Simulation summary

Q: What does DFT (r2SCAN) give for La2Ni2SiP (P-6m2)?
A: The basal-plane resistivity due to electron-phonon scattering at 300 K is 29.67 micro-ohm cm, the phonon-induced electrical resistivity in the c direction at 300 K is 489.2 micro-ohm cm, the electron-phonon coupling constant λ is 0.297 and the mean free path of electrons at 300 K is 5.840 nm.

Task: estimate the DFT (r2SCAN) result for Sc3LiIn3Si2 (P-62m).
Answer: basal-plane resistivity due to electron-phonon scattering at 300 K 37.09 micro-ohm cm, phonon-induced electrical resistivity in the c direction at 300 K 37.25 micro-ohm cm, electron-phonon coupling constant λ 0.369 and mean free path of electrons at 300 K 6.049 nm

Q: What does DFT (r2SCAN) give for Ti2MoZn3 (P4/mmm) (remark: doubtful)?
A: The basal-plane resistivity due to electron-phonon scattering at 300 K is 19.06 micro-ohm cm.